First-principles data

trigonal Cd<sub>5</sub>Zn<sub>3</sub>Se<sub>8</sub> [P3m1, trigonal], neutral Se-site vacancy (site 3 of 8), 48-atom cell by HSEsol → calculated largest spacing between adjacent energy levels near the Fermi level 1.349 eV, calculated HOMO-LUMO energy gap ΔE<sub>HL</sub> 1.349 eV
CrCmPoO6 [P-31c] by r2SCAN shifted to the HSE06 gap → calculated E<sub>onset</sub> − E<sub>g</sub> 0.04 eV, direct optical absorption onset E<sub>onset</sub> at 10 μm⁻¹ 2.08 eV, absorption coefficient at 589 nm from direct transitions 13 per μm, theoretical maximum power conversion efficiency of a 0.5 μm thick solar cell from direct absorption 27.3 %
TlAgZn2As2S6 [I222] by DFT (r2SCAN) → atomic volume 23.0 Å³/atom
AgHg2AlS4 [I-42m] by DFT-PBEsol → bulk modulus 66 GPa
orthorhombic Ta<sub>2</sub>NbSb [Ama2, orthorhombic] by DFT (r2SCAN) → shear modulus μ 91.8 GPa, elastic modulus 238 GPa, lateral contraction ratio ν 0.30, ρ 13.1 g/cm³, bulk modulus B 193 GPa, universal anisotropy factor A<sub>U</sub> 0.45
tetragonal HfTa<sub>2</sub>Mo [P4/mmm, tetragonal] by DFT (r2SCAN) → avg. Im ε<sub>inter</sub> for λ from 800 to 2500 nm 29
hexagonal Ta<sub>2</sub>V<sub>3</sub>Ir [P6<sub>3</sub>/mmc, hexagonal] by DFT (r2SCAN) → N(E<sub>F</sub>) with SOC 0.83 per eV per atom, cohesive energy with SOC 6.33 eV per atom
orthorhombic CdSb<sub>2</sub> [Pna2<sub>1</sub>, orthorhombic] by optB86b-vdW (remark: doubtful: it includes the strain energy of another functional's geometry) → formation energy 0.07 eV per atom
BaMnB2O5 [P21/c] by hybrid DFT (HSE06) → maximum absolute local magnetic moment on Mn (atomic-sphere integration) 4.14 μ_B
orthorhombic Na<sub>3</sub>WO<sub>4</sub>F [Pnma, orthorhombic] by DFT (r2SCAN) → splitting of the top two valence bands 0.00 eV
tetragonal CaRhNiGa<sub>2</sub> [I-4m2, tetragonal] by hybrid DFT (HSE06) → lowest q = 0 optical phonon frequency ν<sub>opt</sub> (minus sign if imaginary) 117.0 cm-1
TaW3Mo4 [Pmm2] by PET-OMAD-S (machine-learned potential) → lowest q = 0 optical phonon frequency ν<sub>opt</sub> (minus sign if imaginary) 101.5 cm-1